Cs<sub>2</sub>TiTeO<sub>6</sub> (space group Fm-3m) by MACE-MPA-0 (machine-learned potential) -> frequency of the lowest Γ-point optical mode (negative values denote imaginary frequencies) -235.3 cm^-1
In<sub>2</sub>GaAlZn<sub>4</sub>Ba<sub>2</sub> (space group Amm2) by PBEsol -> frequency of the lowest Γ-point optical mode (negative values denote imaginary frequencies) 37.25 cm^-1
Si<sub>7</sub>C (space group P-4m2) by PBEsol -> frequency of the lowest Γ-point optical mode (negative values denote imaginary frequencies) 103.7 cm^-1, lattice thermal conductivity (κ<sub>xx</sub> + κ<sub>yy</sub> + κ<sub>zz</sub>)/3 at 300 K 35.38 W/m-K, basal-plane (⊥ c) lattice thermal conductivity at T = 300 K 38.46 W/m-K, κ<sub>L</sub>,c(300 K) 29.23 W/m-K, lattice thermal conductivity (κ<sub>xx</sub> + κ<sub>yy</sub> + κ<sub>zz</sub>)/3 at 300 K with one isotope per element 36.30 W/m-K
boron phosphide (BP) (space group P-6m2) by GFN1-xTB (tight binding) -> frequency of the lowest Γ-point optical mode (negative values denote imaginary frequencies) -263.3 cm^-1
intermetallic HfPtZn<sub>2</sub> (space group F-43m) by r2SCAN -> frequency of the lowest Γ-point optical mode (negative values denote imaginary frequencies) 109.0 cm^-1
sodium silver iodide Na<sub>4</sub>AgI<sub>5</sub> (space group Immm) by PBEsol -> frequency of the lowest Γ-point optical mode (negative values denote imaginary frequencies) -25.89 cm^-1
RhCo2Al4 (space group R-3m) by SevenNet-l3i5 (machine-learned potential) -> frequency of the lowest Γ-point optical mode (negative values denote imaginary frequencies) 146.9 cm^-1
ordered Ta<sub>0.5</sub>Nb<sub>0.5</sub>Mn (space group P4/mmm), on the lattice of HfNbMn2 by PBEsol -> frequency of the lowest Γ-point optical mode (negative values denote imaginary frequencies) 102.2 cm^-1
iron monoboride (FeB) (space group P-6m2), +2.25% biaxial strain in the (11-20) plane, other dimensions held by LDA -> frequency of the lowest Γ-point optical mode (negative values denote imaginary frequencies) 547.9 cm^-1
Ag<sub>2</sub>B<sub>2</sub>TeS<sub>2</sub>Se (space group C2), +3.6% biaxial strain in the (001) plane, other dimensions held by PBEsol -> frequency of the lowest Γ-point optical mode (negative values denote imaginary frequencies) 29.78 cm^-1, mean high-frequency relative permittivity 9.661, orientationally averaged refractive index in the long-wavelength limit 3.108
intermetallic RuIr<sub>5</sub> (space group Cmmm), +3% biaxial strain in the (001) plane, other dimensions held by SevenNet-l3i5 (machine-learned potential) -> frequency of the lowest Γ-point optical mode (negative values denote imaginary frequencies) 53.75 cm^-1
Al2P (space group P-3m1) by HSE06 -> frequency of the lowest Γ-point optical mode (negative values denote imaginary frequencies) 107.5 cm^-1
Ag4CuAu3Sb4 (space group I-42m) by PBEsol -> frequency of the lowest Γ-point optical mode (negative values denote imaginary frequencies) 24.50 cm^-1
Zr2Ti2Ge3 (space group C2/m) by PET-OMat-S (machine-learned potential) -> frequency of the lowest Γ-point optical mode (negative values denote imaginary frequencies) 83.45 cm^-1
L12 TiPd3 (space group Pm-3m), +1.2% biaxial strain in the (111) plane by HSE06 -> frequency of the lowest Γ-point optical mode (negative values denote imaginary frequencies) 109.9 cm^-1
CsK<sub>2</sub>RbAu<sub>2</sub>P<sub>2</sub> (space group Pm), +2% biaxial strain in the (001) plane by PET-MAD-S 1.6 (machine-learned potential) -> frequency of the lowest Γ-point optical mode (negative values denote imaginary frequencies) 37.71 cm^-1